Simulation summary

GFN1-xTB (tight binding) predicts that WSi3C4 in P3m1 has a unit cell volume (8 atoms) of 94.87 Å³.

DFT (PBEsol) gives NbW3 in Pm-3m a unit cell volume of 66.00 Å³, a number of atoms in the cell of 4 and a volume per atom of 16.50 Å³.

DFT (r2SCAN) gives Pt3Sc2Ca in P4/mmm a unit cell volume (Z = 1) of 112.9 Å³.

r2SCAN+rVV10 predicts that MoH6 in Im-3m has a unit cell volume (Z = 2) of 93.90 Å³.

DFT (r2SCAN) predicts that Cu2Mn4BaKAs5 in I4mm has a unit cell volume (26 atoms) of 560.3 Å³.

SevenNet-0+D3(BJ) (machine-learned potential) gives NbPb2AlO6 in Pmm2 a unit cell volume (Z = 1) of 125.5 Å³ and a volume per atom of 12.55 Å³.

DFT (PBEsol) predicts that AgGaSe2 (silver gallium selenide) in P-4m2 has a unit cell volume (4 atoms) of 97.28 Å³ and a volume per atom of 24.32 Å³.

r2SCAN+rVV10 predicts that GaGe14VO32 in Cmmm has a unit cell volume (96 atoms) of 893.8 Å³.

DFT (PBEsol) predicts that GaAlP2 in P3m1 has a unit cell volume of 81.18 Å³, a number of atoms in the cell of 4 and a volume per atom of 20.30 Å³.

PET-OMat-S (machine-learned potential) predicts that RhPt2Pd8 in C2/m has a unit cell volume (Z = 2) of 334.6 Å³ and a volume per atom of 15.21 Å³.

r2SCAN+D3(BJ) predicts that PtMoSe3Te in Cm has a unit cell volume of 268.1 Å³ and a number of atoms in the cell of 12.

MACE-MPA-0 (machine-learned potential) gives SmNiRuGe2 in I-4m2 a unit cell volume of 174.3 Å³ and a number of formula units Z of 2.

PET-OMat-S (machine-learned potential) gives InPdSr in P-62m a unit cell volume of 229.8 Å³, a number of formula units Z of 3 and a volume per atom of 25.54 Å³.

PBE+D3(BJ) predicts that ReSSe in R3m has a unit cell volume (hexagonal axes, Z = 3) of 161.0 Å³ and a volume per atom of 17.89 Å³.

r2SCAN+rVV10 predicts that Sn2CdHgLi4S8 in P-4 has a unit cell volume of 360.6 Å³ and a number of formula units Z of 1.

r2SCAN+rVV10 gives PbV2O6 in C2/m a unit cell volume of 219.6 Å³ and a number of formula units Z of 2.